Calculated properties

1. monolayer Bi2Te3 on ZrC(100): r2SCAN+rVV10 with HSE06 band edges (remark: this method failed a lab check: a barrier's change between two contacts, against spectra) hole barrier 1.39 eV
2. GaN with a Ti0.9P0.1O2.05 overlayer: r2SCAN with hybrid band edges (remark: a learned potential made the glass) hole barrier 1.104 eV
3. PdSe2(001) contacted by VN(100): r2SCAN+rVV10 with HSE06 band edges (remark: this method failed a lab check: a barrier's change between two metals on one substrate) hole barrier 0.46 eV
4. Al2O3 covered by IrRh: r2SCAN with HSE06 band edges (remark: a learned potential made the glass; doubtful) hole barrier 3.469 eV
5. 4H-SiC with a Hf0.8Al0.2O1.16N0.5 overlayer: r2SCAN with hybrid band edges (remark: a learned potential made the glass) hole barrier 1.125 eV
6. ZrO2 covered by largely disordered Ti3La: r2SCAN with HSE06 band edges (remark: a learned potential made the glass; doubtful) hole barrier 4.273 eV
7. Mo on amorphous Al2O3: r2SCAN with HSE06 band edges (remark: a learned potential made the glass; doubtful) hole barrier 4.399 eV
8. 4H-SiC with a BaO overlayer: r2SCAN with hybrid band edges (remark: a learned potential made the glass) hole barrier 0.663 eV
9. Al2O3 covered by crystalline W3VC4: r2SCAN with HSE06 band edges (remark: a learned potential made the glass; doubtful) hole barrier 4.035 eV
10. GaN with a Hf2In2O7 overlayer: r2SCAN with hybrid band edges (remark: a learned potential made the glass) hole barrier 1.134 eV
11. crystalline TiZrN2 on amorphous HfO2: r2SCAN with HSE06 band edges (remark: a learned potential made the glass; doubtful) hole barrier 4.392 eV
12. crystalline TaVC2 on amorphous HfSiO4 with 7 O/nm² between them: r2SCAN with HSE06 band edges (remark: a learned potential made the glass; doubtful) hole barrier 4.516 eV
13. SiO2 covered by MnTa: r2SCAN with HSE06 band edges (remark: a learned potential made the glass; doubtful) hole barrier 5.116 eV
14. GaN with a Zn0.6Sc0.4O1.2 overlayer: r2SCAN with hybrid band edges (remark: a learned potential made the glass) hole barrier 0.769 eV
15. Bi2Se3(0001) contacted by TiAlN2(001) [rock salt (100)]: r2SCAN+rVV10 with HSE06 band edges (remark: this method failed a lab check: a barrier's change between two metals on one substrate) hole barrier 1.41 eV
16. amorphous Ge0.7Zr0.3O2 on 4H-SiC: r2SCAN with hybrid band edges (remark: a learned potential made the glass) hole barrier 2.69 eV